First-principles data

| Crystal | Space group | System | Functional | Conduction-band deformation potential [eV] |
|---|---|---|---|---|
| Hf2IrCuSn2 | I-42d | temperature: 600, bands: hse06, carriers: electrons, doping: 19 | strained cells' levels (r2SCAN, without spin-orbit coupling) | 1.3 |
| K2InAlSn4 | Cc | temperature: 900, bands: hse06, carriers: electrons, doping: 19 | strained cells' levels (r2SCAN, without spin-orbit coupling) | 1.3 |
| Li3Sb | P63/mmc | - | strained cells' levels (r2SCAN, without spin-orbit coupling) | 2.6 |
| HgAs2 | P41212 | temperature: 600, bands: hse06, carriers: electrons, doping: 19 | strained cells' levels (r2SCAN, without spin-orbit coupling) | 3.6 |
| Bi6TeO12 | P-1 | - | strained cells' levels (r2SCAN, without spin-orbit coupling) | 1.4 |